DFT results

compound; space group; functional; remark; net magnetic moment [μB per formula unit]
orthorhombic Fe3Ir2PdNi6; Pmm2, no. 25; GAM; another spin order may be lower; 14.66
hexagonal CsCdSb; P63/mmc, no. 194; r2SCAN; -; 0.00
cubic CaScRh2; Fm-3m, no. 225; PBE; -; 0.00
MoAl6; Cmcm; r2SCAN; -; 0.00
Mo4Fe2C; Fd-3m; r2SCAN; -; 4.23
monoclinic CoSeO3·H2O; P21/c, no. 14; r²SCAN+U+rVV10; -; 0.00
trigonal Ge2TeCl3; P3m1, no. 156; r²SCAN+rVV10; -; 0.00
tetragonal CuMg30MnO32; P4/mmm, no. 123; r²SCAN+U; the magnetic order is undecided; 4.00
Mn3BiSb2; Cmcm; r2SCAN; -; 11.45
trigonal K2LiIrH6; P-3m1, no. 164; r2SCAN; -; 0.00
TiPdSb; P-62m; r2SCAN; -; 0.00
monoclinic Ba2B4Se13; P21/c, no. 14; r2SCAN; -; 0.00
tetragonal TiCr2Pt9; P4/mmm, no. 123; optPBE-vdW; -; 5.56
CdCO2I2; P21/c; r²SCAN+rVV10; -; 0.00
monoclinic Fe3Ni2Cu; C2, no. 5; HSE06; another spin order may be lower; 10.94
monoclinic GeIrO3; Pm, no. 6; r2SCAN; -; 0.09
rhombohedral Fe7Al3; R-3m, no. 166; r2SCAN; -; 17.10
CuScTe2; P3m1; r²SCAN+rVV10; -; 0.00
cubic AgTe2; Pa-3, no. 205; r²SCAN+rVV10; -; 0.00
tetragonal BiSn2Se3Br; P4/mmm, no. 123; r²SCAN+rVV10; -; 0.00
cubic mercury telluride; I-43d, no. 220; r2SCAN; -; 0.00
cubic LiMgPdAl; F-43m, no. 216; r2SCAN; -; 0.00
rhombohedral Sc6OsO12; R-3, no. 148; r2SCAN; the magnetic order is undecided; 2.00
Cu3AlO6; Ia-3; r2SCAN; -; 0.00
hexagonal ditungsten nitride; P63/mmc, no. 194; PBEsol; -; 0.00
cubic Fe3As; Pm-3n, no. 223; r2SCAN; -; 7.96
tetragonal dimanganese antimonide; P4/nmm, no. 129; PBEsol; not the ground state; 4.96
Fr2AgAmBr6; Fm-3m; r²SCAN+rVV10; -; 0.00
rhombohedral GaAsF6; R-3, no. 148; r²SCAN+rVV10; -; 0.00
Gd4Mg5Ag7; P-43m; PBE; -; 29.8
orthorhombic hafnium pentatelluride; Cmcm, no. 63; r²SCAN+D4; -; 0.00
triclinic (S6)(NH3); P1, no. 1; rev-vdW-DF2; -; 0.00